Calculations on HgMg3N2O [P4/mmm] with HSE06 hybrid DFT yield a volume of the unit cell (7 atoms) of 82.91 Å³.